[r2SCAN+rVV10] CeSe4Br6 in P-1: electron effective mass in a direction tilted 6 degrees from the c axis = 5.1 m₀, electron effective mass at 3° from the b axis = 13 m₀
[r2SCAN+rVV10] RbICl6 in C2/c: electron effective mass at 7° from [101] = 0.86 m₀, electron effective mass at 7° from [10−1] = 5.3 m₀, electron effective mass along b = 9.4 m₀
[r2SCAN+rVV10] Zn4P6S18 in C2/m: electron effective mass at 2° from the a axis = 1.3 m₀, electron effective mass along b = 2.2 m₀, conduction-band effective mass at 2° from the normal to the (001) plane = 25 m₀
[r2SCAN] LaSrSi4N7 in P6_3mc: effective mass of electrons in the (001) plane = 0.44 m₀, c-axis electron effective mass = 0.50 m₀
[r2SCAN] Rb3Ge2TaO8 in P-3m1: effective mass of electrons in the (001) plane = 0.59 m₀
[r2SCAN+rVV10] UBeCsS4 in P2_1/m: me*[100] = 0.92 m₀, electron effective mass along b = 19 m₀
[r2SCAN+rVV10] Pb2MgSnCl8 in P2/m: electron effective mass at 8° from [10−1] = 0.50 m₀, electron effective mass along b = 0.88 m₀, electron effective mass at 10° from [101] = 5.6 m₀
[r2SCAN+rVV10] Na3PmBi2Te6 in C2/m: me*[100] = 0.38 m₀, electron effective mass along b = 0.54 m₀, electron effective mass perpendicular to the ab plane = 1.0 m₀